Calculated properties

We ran DFT-PBEsol on Co$_3$IrGe$_4$ in C2/m and found that its cell volume (16 atoms) is 217.5 Å³.

When HfRhAgSn in F$\bar{4}$3m is calculated with BLYP, the conventional cell volume is 308.2 Å³ and the number of formula units Z is 4.

We ran PET-OMAD-S (machine-learned potential) on Li2ScTaS4 in P2/m and found that its unit cell volume (Z = 1) is 130.3 Å³.

We ran r2SCAN-L on Sc$_3$NiAl$_5$ in P$\bar{6}$2m and found that its unit cell volume is 156.4 Å³, its number of atoms in the cell is 9 and its volume per atom is 17.38 Å³.

When MnBO$_3$ in C2/c is calculated with DFT-HSE06, the cell volume V (Z = 4) is 181.8 Å³.

We ran DFT-r2SCAN on SrRu2As2 in I4/mmm and found that its cell volume V (10 atoms) is 198.9 Å³ and its volume per atom is 19.89 Å³.

When TiSnPt2S2Se6 in Cm is calculated with rev-vdW-DF2, the cell volume V (24 atoms) is 540.2 Å³ and the volume per atom is 22.51 Å³.

We ran DFT-r2SCAN on Ni$_3$Fe$_3$Se$_8$ in R$\bar{3}$m and found that its unit cell volume (hexagonal axes, 42 atoms) is 810.6 Å³ and its volume per atom is 19.30 Å³.

We ran DFT-PBEsol on GaAlN$_2$ in P3m1 and found that its unit-cell volume is 131.0 Å³ and its number of atoms in the cell is 12.

We ran DFT-r2SCAN on Sr$_4$ZnRe$_2$O$_{12}$ in R$\bar{3}$m and found that its unit-cell volume (hexagonal axes, Z = 3) is 714.8 Å³.

We ran r2SCAN+U on Na$_3$LaMn$_3$O$_3$(AsO$_4$)$_3$ in P6$_3$/m and found that its unit cell volume is 658.5 Å³ and its number of formula units Z is 2.

When LiSbSiO$_5$ in Cc is calculated with DFT-r2SCAN, the unit-cell volume (32 atoms) is 367.7 Å³.

When BaPd$_3$Sn in I4mm is calculated with r2SCAN+rVV10, the unit cell volume (Z = 2) is 222.4 Å³.

When Bi3Sb3Se2STe6 in Cm is calculated with PBE+D3(BJ), the unit-cell volume is 907.5 Å³ and the number of atoms in the cell is 30.

We ran DFT-HSE06 on Ti$_2$V$_4$MoWC$_4$ in Cm and found that its volume of the conventional unit cell is 275.2 Å³ and its number of atoms in the cell is 24.

When TaW$_2$ReP$_4$ in P$\bar{6}$m2 is calculated with mBEEF, the cell volume V (8 atoms) is 114.5 Å³ and the volume per atom is 14.31 Å³.

We ran DFT-PBEsol on HfCoNiIn in F$\bar{4}$3m and found that its volume of the conventional unit cell is 235.8 Å³ and its number of formula units Z is 4.

We ran GFN1-xTB (tight binding) on ReWZr2S8 in P3m1 (remark: doubtful: it relaxed to a cell whose proportions differ from the given one's by over 8%) and found that its volume of the conventional unit cell is 229.7 Å³ and its number of atoms in the cell is 12.

We ran DFT-r2SCAN on Sr$_2$Lu$_2$O$_5$ in Pnma and found that its unit cell volume (Z = 4) is 585.7 Å³.

When IrPSe in P2$_1$3 is calculated with DFT-r2SCAN, the conventional cell volume (12 atoms) is 198.1 Å³ and the volume per atom is 16.51 Å³.

We ran DFT-r2SCAN on Au2AlGaSSe3 in P1 and found that its unit-cell volume (8 atoms) is 191.5 Å³.

We ran DFT-HSE06 on Mg$_2$ZnS$_3$ in Cmc2$_1$ and found that its unit cell volume is 522.2 Å³ and its number of formula units Z is 4.

We ran DFT-r2SCAN on InB$_3$As$_2$SbP in Pm and found that its unit cell volume is 151.5 Å³ and its number of atoms in the cell is 8.

When BaSnMoO$_6$ in P2$_1$/m is calculated with DFT-r2SCAN, the unit-cell volume (Z = 2) is 317.7 Å³.